First-principles data

Compound & Symmetry & Theory & Remark & Formation energy per atom [eV atom⁻¹] \\
\hline
Rh2IrZn & P4/mmm & r2SCAN & - & -0.19 \\
Mg$_6$AuGa & I4/mmm & r2SCAN & - & -0.18 \\
K$_3$InPu$_2$O$_9$ & P$\bar{3}$m1 & r2SCAN & - & -2.37 \\
ordered YAs$_{0.5}$P$_{0.5}$ & P4/mmm & r2SCAN+rVV10 & doubtful: it includes the strain energy of another functional's geometry & -1.87 \\
AgZn2GaS4 & I-42m & r2SCAN & - & -0.80 \\
Ca$_2$PtRhO$_6$ & C2/m & r2SCAN & - & -1.86 \\
Ca$_5$Pt$_2$Ge & I4/mcm & r2SCAN & - & -0.83 \\
RaP3 & C2/m & r2SCAN+rVV10 & - & -0.79 \\
V$_2$Ni$_4$Al$_3$Ga$_3$ & I4/mmm & r2SCAN & - & -0.44 \\
GaVF6 & R-3 & r2SCAN+U & - & -3.06 \\
Al2Ti2O7 & C2/m & HSE06 & - & -3.09 \\
RuRh$_2$Ga$_3$ & P4/mmm & AM05 & doubtful: it includes the strain energy of another functional's geometry & -0.62 \\